With r2SCAN with HSE06 band edges, we obtain for interstitial H in Sc2Mo3O12 (Pbcn) (in the growth that favours it most) a defect formation energy at the valence band maximum (q = +1) of -2.50 eV, a defect formation energy at the valence band maximum (q = 0) of 1.66 eV and a defect formation energy at the valence band maximum (q = -1) of 6.50 eV.